First-principles data

r2SCAN with hybrid band edges predicts that amorphous La0.7Sc0.3O1.5 on 4H-SiC (remark: a learned potential made the glass) has a valence-edge offset (barrier for holes) of 1.825 eV.
r2SCAN with HSE06 band edges predicts that a-SiO₂ with a Cd₃V metal gate (remark: a learned potential made the glass; doubtful) has a Φ_Bp of 5.46 eV.
r2SCAN with HSE06 band edges predicts that a-Al₂O₃ with a crystalline Re₃Ru metal gate, with 4.5 interfacial O atoms per nm² (remark: a learned potential made the glass; doubtful) has a Φ_Bp of 3.485 eV.
r2SCAN+rVV10 with HSE06 band edges gives Fddd TiGe2(001) on Pbca PdSe2(001) (remark: this method failed a lab check: a barrier's change between two metals on one substrate) a Φ_Bp of 0.29 eV.